Calculated properties

We ran r²SCAN+rVV10 on InZnPTe [R3m] and found that its net magnetic moment is 0.00 μB/formula unit.
When BaCaFeNbO6 [F-43m] is calculated with GGA-PBE (remark: not the ground state; doubtful), the magnetic moment is 4.96 μB per formula unit.
We ran r²SCAN+U on Ba3NpF10 [Cmcm] and found that its net magnetic moment is 3.00 μB/formula unit.
We ran r²SCAN+rVV10 on SnI2 [P-3m1] and found that its magnetic moment is 0.00 μB/formula unit.